Simulation summary

We ran r²SCAN+rVV10 on Ga2Al4N5P (P3m1) and found that its unit cell volume is 143.8 Å³ and its number of atoms in the cell is 12. When tetragonal Cu1 Ga1 Te4 Zn2 (I-42m) is calculated with r²SCAN+rVV10, the unit cell volume (Z = 2) is 439.8 Å³ and the volume per atom is 27.49 Å³. When trigonal Al2 B1 Ga1 P4 (P3m1) is calculated with TPSS, the unit cell volume (8 atoms) is 147.6 Å³. We ran r2SCAN meta-GGA on tetragonal Pt2 Si2 Tb1 (I4/mmm) and found that its unit cell volume is 171.1 Å³ and its number of formula units Z is 2. When anticotunnite dilithium oxide is calculated with DFT (PBEsol), the unit cell volume is 91.28 Å³ and the number of formula units Z is 4. When orthorhombic Ag1 Pt3 (Cmmm) is calculated with DFT (PBEsol), the unit cell volume is 122.3 Å³ and the number of formula units Z is 2. When Sc5AsSe4 (Immm) is calculated with r2SCAN meta-GGA, the unit cell volume (Z = 2) is 408.0 Å³ and the volume per atom is 20.40 Å³. When trigonal Al1 As1 Ga1 Sb1 (P3m1) is calculated with AM05, the unit cell volume is 104.3 Å³ and the number of formula units Z is 1.